* barium copper phosphide (BaCu2P4) in Fddd: r2SCAN+rVV10 volume of the unit cell (56 atoms) 1148 Å³
* magnesium beryllium zinc sulfide (MgBeZn2S4) in P3m1: LDA volume of the unit cell (Z = 1) 145.1 Å³, volume per atom 18.14 Å³
* PbHgSTe in Pmm2: HSE06 volume of the unit cell 284.7 Å³, number of formula units Z 2
* NiZn2Al6 in P-62m: PBEsol volume of the unit cell 135.3 Å³, number of formula units Z 1, volume per atom 15.04 Å³
* Zr6GeSb in Pm-3: MACE-MPA-0 (machine-learned potential) volume of the unit cell 166.3 Å³, number of atoms in the cell 8
* BaV3S6I2 in P321: r2SCAN+rVV10 volume of the unit cell 334.4 Å³, number of atoms in the cell 12
* cubic barium titanate: PBE volume of the unit cell 65.48 Å³, number of atoms in the cell 5
* Al2B3P4As in R3m: r²SCAN volume of the unit cell (hexagonal axes) 464.4 Å³, number of formula units Z 3
* palladium nickel silicide (PdNi3Si2) in P-3m1: PBE volume of the unit cell 71.42 Å³, number of atoms in the cell 6, volume per atom 11.90 Å³
* cesium chromium sulfide (Cs4Cr2S5) in Cm: PBEsol volume of the unit cell (22 atoms) 850.1 Å³
* intermetallic SrPd9Ga2 in I41/amd: r²SCAN volume of the unit cell (Z = 4) 800.2 Å³
* GaSiSbN4 in R3: PET-MAD-S 1.6 (machine-learned potential) volume of the unit cell (hexagonal axes, 21 atoms) 357.9 Å³